According to HSEsol, Ba24I29LiSb6 (Cm, no. 8) has a net magnetic moment μ of 0.00 μ_B/atom.
At the SevenNet-l3i5 (machine-learned potential) level, Co2NiO3 (P-3m1, no. 164) (remark: not the ground state; doubtful: it relaxed to a cell whose proportions differ from the given one's by over 8%) shows a shear modulus (VRH average) of 56.80 GPa, a VRH Young's modulus of 149.8 GPa, an elastic stiffness constant C11 of 223.5 GPa, an elastic stiffness constant C12 of 102.3 GPa, an elastic stiffness constant C13 of 93.04 GPa and an elastic stiffness constant C33 of 216.2 GPa.
At the r2SCAN meta-GGA level, AuCaPd2 (R-3m, no. 166) shows a Vzz(Pd) of -8.73 ×10²¹ V/m², an EFG asymmetry parameter η at the Pd site of 0.77, a Pd quadrupolar coupling constant CQ (absolute value) of 139 MHz and a position of the highest-frequency peak in the palladium NQR spectrum of 38.3 MHz.
At the r2SCAN meta-GGA level, Co2Ga3RhZr3 (P-62m, no. 189) shows a shear modulus of 66.0 GPa, an elastic modulus of 173 GPa, a Poisson's ratio of 0.31, a density of 8.11 g/cm^3, a bulk modulus under hydrostatic loading of 148 GPa and a universal anisotropy factor AU of 0.72.